Simulation summary

formula	space group	method	remark	migration barrier for interstitial Cu along the easiest path [eV]
Ca2ZnN2	I4/mmm	r2SCAN (on a learned potential's structures, which DFT didn't relax again where its forces were small, with any size correction from that potential's own relaxations)	here with no correction for the supercell's size	1.221